Calculated properties

At the r2SCAN+rVV10 level, Ba₂CaSb₂ in Ibam shows a CBM effective mass of 0.37 m_e. At the r2SCAN+rVV10 level, CsNI in C2/m shows a CBM effective mass of 4.60 m_e. At the r²SCAN level, ScCuSnS₃ in Cmc2₁ shows a CBM effective mass of 0.75 m_e. At the GGA-PBEsol level, Cs₂NaCrI₆ in P3̄m1 (remark: doubtful) shows a CBM effective mass of 1.02 m_e.